compound, space group, case, theory, mean radial shift ⟨Δr⟩ of the defect's first neighbours (negative if inward) [Å], maximum host-atom displacement Δr_max [Å]
RhZn15, "P312, #149", "neutral Zn vacancy (site 1 of 5), cell size N_atoms = 48", DFT-r2SCAN, -0.049, 0.060
LaLuCu2O2Se2, "P4mm, #99", "neutral O vacancy, cell size N_atoms = 32", DFT-r2SCAN, 0.041, 0.064
ordered In0.375Ga0.375Al0.25As, "R3m, #160", "neutral As vacancy (site 4 of 8), cell size N_atoms = 64", DFT-r2SCAN, -0.180, 0.372
TaBSe, R-3m, "neutral Ta vacancy, 24-atom cell", r2SCAN+D3(BJ), -0.022, 0.060
MgCd2S3, "Cm, #8", "neutral Mg vacancy (site 2 of 2), cell size N_atoms = 36", DFT-r2SCAN, 0.049, 0.143
MoCr4Pt, "F-43m, #216", "neutral Mo antisite on the Pt site, cell size N_atoms = 24", DFT-r2SCAN, 0.007, 0.018
ZrPtSe2Te2, "P-3m1, #164", "neutral Se antisite on the Te site, cell size N_atoms = 24", r2SCAN+rVV10, -0.033, 0.101
ordered In0.25Al0.75P0.625As0.375, "P3m1, #156", "neutral In antisite on the P site (site 5 of 5), cell size N_atoms = 48", DFT-r2SCAN, 0.231, 0.231
Ba6Mg2In, "Fmmm, #69", "neutral Ba vacancy (next to 9 Ba, 1 In and 3 Mg), cell size N_atoms = 27", DFT-r2SCAN, -0.034, 0.472